Simulation summary

Bi4Te4SeS (P2/m), on the lattice of Sn4Te4SeS
functional: r²SCAN+rVV10
lowest optical phonon frequency at Γ (imaginary shown as negative): 41.03 cm^-1

CrAgAl2 intermetallic (No. 123)
functional: r²SCAN
volume-normalized absorption cross section of a small nanosphere in water (400–700 nm): 14 μm²/μm³
volume-normalized absorption cross section of a small nanosphere in water (700–1350 nm): 6.4 μm²/μm³